Simulation summary

Task: estimate the r2SCAN result for L-Mg2NF (at 600 K).
Answer: phonon frequency at which cumulative κ_lat reaches 50% of the total 88 cm-1 and phonon frequency at which cumulative κ_lat reaches 90% of the total 339 cm-1

Task: estimate the r2SCAN result for triclinic Mn4Fe3Ga2 [P-1].
Answer: stiffness matrix element C44 50.9 GPa, stiffness matrix element C55 58.3 GPa, stiffness matrix element C66 44.0 GPa, stiffness matrix element C14 35.5 GPa, stiffness matrix element C15 4.6 GPa and stiffness matrix element C16 -1.7 GPa

Q: What does r2SCAN give for a complex of magnesium incorporated on the zirconium sublattice and fluorine incorporated on the oxygen sublattice in monoclinic zirconia?
A: The relative energy of the most stable configuration found at 3.61 Å separation (q = -1, closest pair set to zero) is 0.55 eV, the relative energy of the most stable configuration found at 3.75 Å separation (q = -1, closest pair set to zero) is 0.59 eV, the relative energy of the most stable configuration found at 3.96 Å separation (q = -1, closest pair set to zero) is 0.56 eV, the relative energy of the most stable configuration found at 4.31 Å separation (q = -1, closest pair set to zero) is 0.56 eV, the relative energy of the most stable configuration found at 4.57 Å separation (q = -1, closest pair set to zero) is 0.56 eV and the relative energy of the most stable configuration found at 4.81 Å separation (q = -1, closest pair set to zero) is 0.56 eV.

Q: What does r2SCAN give for a (11-1)-oriented monoclinic Rh4Al13 surface [C2/m]?
A: The surface energy per unit area is 1.3 J/m^2.

Q: What does SCAN0 give for orthorhombic carbon dioxide [Pbcn]?
A: The calculated band gap Eg is 9.4 eV.

Q: What does TASK give for hexagonal calcium peroxide [P-6m2]?
A: The TASK-calculated energy separation between the lowest direct gap and the fundamental gap is 1.06 eV.

Q: What does r²SCAN+U give for triclinic SrVO3 [P-1] (at 600 K)?
A: The upper cut-off frequency enclosing 50% of the integrated spectral thermal conductivity κ(ω) for 100 nm grains is 81 cm-1 and the upper cut-off frequency enclosing 90% of the integrated spectral thermal conductivity κ(ω) for 100 nm grains is 625 cm-1.

Q: What does r2SCAN give for orthorhombic LiAg3O2 [Ibam] (remark: without LO-TO splitting)?
A: The top zone-centre optical mode is 472 cm-1.

Q: What does PBEsol give for VGeBi [I4mm] (remark: without LO-TO splitting)?
A: The top zone-centre optical mode is 246 cm-1.

Task: estimate the r²SCAN+rVV10 result for LaFeO3(100) with an orthorhombic BaTiO3(010) overlayer.
Answer: work of separation 2.87 J/m^2, shortest film–substrate distance 1.93 Å and interfacial dipole shift -0.30 eV

Task: estimate the r²SCAN+rVV10 result for tetragonal CuGa5Te8 [P-42m] (at 300 K).
Answer: phonon thermal conductivity (κph) 4.7 W/(m K), isotopically pure lattice thermal conductivity 4.8 W/(m K), κL at 100 nm grain size 2.7 W/(m K), lattice thermal diffusivity 3.5 mm²/s, isochoric heat capacity Cv 1.34 MJ/(m³ K) and heat-capacity-weighted anharmonic phonon linewidth as a percentage of frequency 1.2

Task: estimate the PBEsol result for TiNb2Mn3 [P4/mmm].
Answer: elastic constant C13 122.7 GPa, elastic constant C33 419.3 GPa, elastic constant C44 60.32 GPa, largest local spin magnetic moment μ_spin 0.131 μ_B, isotropic Poisson ratio (VRH) 0.325 and longitudinal acoustic velocity (polycrystalline average) 6.444 km/s

Task: estimate the mBJ result for MgHg3Se2Te2 [Cmm2].
Answer: calculated band gap Eg 0.7 eV

Q: What does r2SCAN give for Ni2Pt8Ge [C2/m]?
A: The magnetisation μ0M is 0.26 T and the spin polarization at EF is -20 %.

Q: What does r2SCAN give for trigonal K2PtC2 [P-3m1] (at 600 K)?
A: The median group velocity vg of the heat carriers in the direction of maximum thermal conductivity is 5.9 km/s and the median relaxation time τ of the heat carriers in the direction of maximum thermal conductivity is 2.3 ps.

Task: estimate the HSE06 result for hexagonal Y3IrAl3SnGe [P-6] (+1.5% uniaxial strain along [11-20]).
Answer: mean atomic volume 21 Å³ per atom

Task: estimate the r²SCAN+rVV10 result for Pm-3m YZn(110) on P-4m2 AlInAs2(100) [zincblende (110)].
Answer: shortest film–substrate distance 2.72 Å and interfacial dipole shift -0.586 eV

Task: estimate the r²SCAN+rVV10 result for orthorhombic Cs2ScGaS4 [Fddd].
Answer: electric field gradient Vzz at S 9.89 ×10²¹ V/m², (Vxx − Vyy)/Vzz at the S site 0.16, S quadrupolar coupling magnitude 16.6 MHz and S NQR frequency ν_NQR (highest line) 8.33 MHz

Q: What does r²SCAN shifted to the HSE06 gap give for orthorhombic strontium borohydride [Pbcn]?
A: The direct optical absorption onset E_onset at 1 μm⁻¹ is 7.46 eV, the calculated absorption onset energy minus bandgap is 0.34 eV, the direct optical absorption onset E_onset at 10 μm⁻¹ is 7.67 eV, the direct absorption coefficient at 589 nm is 0.00 per μm and the ideal PCE at 0.5 μm absorber thickness (direct transitions only) is 0.0 %.

Q: What does r²SCAN+rVV10 give for monoclinic GeSiS3 [P21/c] (at 600 K)?
A: The κL along a in a single 100 nm grain is 0.51 W/(m K), the single-grain lattice thermal conductivity κl (b axis, 100 nm grain) is 0.56 W/(m K) and the c-axis κph within one 100 nm crystallite is 1.5 W/(m K).

Task: estimate the r²SCAN+rVV10 result for monoclinic BaSrSiS4 [P21/m].
Answer: distance to the convex hull 0.0 meV per atom, cohesion energy 4.93 eV per atom and crystal density 3.55 g cm⁻³

Task: estimate the r²SCAN+U result for orthorhombic BiMoO4 [Cmcm].
Answer: electric field gradient Vzz at Bi -34.2 ×10²¹ V/m², (Vxx − Vyy)/Vzz at the Bi site 0.36, Bi quadrupolar coupling magnitude 349 MHz and Bi NQR frequency ν_NQR (highest line) 57.6 MHz

Task: estimate the HSE06 result for orthorhombic Zn2MnBr6 [Ibam].
Answer: max. abs. magnetic moment per Mn atom (within atomic spheres) 4.45 μ_B

Task: estimate the r2SCAN result for orthorhombic YInSn [Cmcm].
Answer: L* 80, a* 0.00, color parameter b* 2 and chroma C* 2